DFT results

formula	symmetry	case	theory	3D migration barrier [eV]
Mg2Rh5GeB2	P4/mbm	B migration by the vacancy mechanism, path: the easiest that leads in all three directions	r²SCAN on a learned potential's paths	3.56
ZrCoRu2B	P4/mmm	Ru_i diffusion, path: the easiest that leads in all three directions	r²SCAN on a learned potential's paths	1.04
BiSb3Te6	R-3m	Te migration by the vacancy mechanism, charge: -2, path: the easiest that leads in all three directions	r²SCAN+rVV10 on a learned potential's paths	1.25